| Compound | Symmetry | Theory | Energy of formation [eV per atom] | expt. |
|---|---|---|---|---|
| RhPtCuAl$_{3}$ | P4mm | PET-OMat-S (machine-learned potential) | -0.75 | - |
| Tl$_{2}$CuBeCl$_{6}$ | P$\bar{1}$ | r2SCAN+rVV10 | -1.26 | - |
| KPrZr$_{2}$F$_{12}$ | R$\bar{3}$m | PBE | -3.71 | - |
| HgIF | P$\bar{6}$m2 | r2SCAN+rVV10 | -0.78 | - |
| Li$_{2}$Sr$_{2}$BN$_{3}$ | R$\bar{3}$m | PBE | -0.75 | - |
| InAlO3 | R3c | PBE | -2.20 | - |
| CsF (cesium fluoride) | P6$_{3}$/mmc | r2SCAN | -2.82 | CsF (Fm-3m): formation enthalpy = -131.8 kcal/mol (single crystal, 298 K) |
| LiAlSiO$_{4}$ | Pc | PBE | -2.77 | LiAlSiO4 (eucryptite): formation enthalpy = -2123.3 kJ/mol (298.15 K) |
| HfSb$_{2}$ (hafnium diantimonide) | I4/mcm | r2SCAN | -0.46 | - |
| Mn$_{4}$FeCo$_{7}$Si$_{4}$ | P$\bar{4}$3m | r2SCAN | -0.44 | - |
| Nb$_{3}$CAs | Cmcm | r2SCAN | -0.67 | - |
| GaAl$_{2}$N$_{2}$As | I$\bar{4}$m2 | PET-OMAD-S (machine-learned potential) | -0.59 | - |